PET-MAD-S 1.6 (machine-learned potential) run on Sc5SeP4 in R-3m finished: mean atomic volume = 19.2 Å³/atom
r2SCAN+rVV10 with HSE06 band edges run on ordered ZnTe0.5Se0.5 in P3m1, F_Se, under the most favorable growth conditions for the defect finished: formation energy at the VBM for charge state +1 = 0.66 eV, formation energy at the VBM for charge state -1 = 2.99 eV
r²SCAN run on CoFeV6 in P4/mmm finished: vanadium 3d occupation number per atom = 4.0, mean energy of the filled vanadium 3d states measured from the Fermi level = -1.76 eV, iron 3d occupation number per atom = 6.8, mean energy of the filled iron 3d states measured from the Fermi level = -2.59 eV, cobalt 3d occupation number per atom = 7.8, mean energy of the filled cobalt 3d states measured from the Fermi level = -2.51 eV
r²SCAN run on potassium dihydrogen phosphate (KH2PO4) in Cc finished: electron band mass = 0.54 mₑ
r²SCAN run on Mg2YSr in P4/mmm finished: shear modulus μ = 17.6 GPa, Young's modulus E = 44.2 GPa, Poisson ratio = 0.25, theoretical density = 2.93 g/cm^3, bulk modulus (K) = 30.1 GPa, universal elastic anisotropy index = 2.4
r2SCAN+rVV10 run on Ca3TeSe2 in P-3m1, at T = 600 K finished: wavenumber below which modes carry 50% of the heat in a polycrystal with 100 nm grains = 75 cm⁻¹, wavenumber below which modes carry 90% of the heat in a polycrystal with 100 nm grains = 136 cm⁻¹
r²SCAN run on ScNiBaS3 in P-1 finished: formation enthalpy = -1.83 eV/atom
r2SCAN+rVV10 run on glassy Si0.88Mg0.12O0.595N0.857 (remark: a learned potential made the glass) finished: optical relative permittivity ε_opt = 3.38, static dielectric constant (electronic + ionic) = 7.57